orthorhombic intermetallic TaMnAl (Imma, orthorhombic) was studied in r²SCAN, where its energy above hull equals 0.0 meV/atom, its cohesive energy equals 5.24 eV/atom, its states at Fermi level equals 0.25 per eV per atom, its unenhanced Sommerfeld coefficient equals 1.74 mJ/(mol K²), its density equals 9.72 g/cm³ and its formation energy with spin-orbit coupling equals -0.315 eV/atom.